Simulation summary

Q: What does r2SCAN give for MgCa8Sr2 (space group C2/m, #12)?
A: The magnetic moment per atom is 0.11 μB/atom.

Task: estimate the r2SCAN result for SnAl3Pd4La2 (space group P-4m2, #115).
Answer: lanthanum electric field gradient (Vzz) 4.97 ×10²¹ V/m², EFG asymmetry parameter η at the La site 0.35, magnitude of e²qQ/h at the La site 24.8 MHz, frequency of the uppermost La NQR line 5.24 MHz, tin electric field gradient (Vzz) -8.31 ×10²¹ V/m² and EFG asymmetry parameter η at the Sn site 0.00